DFT results

At the r2SCAN level, CsBaBi2Nb3O12 in Cm shows a volume of 15.2 Å³ per atom.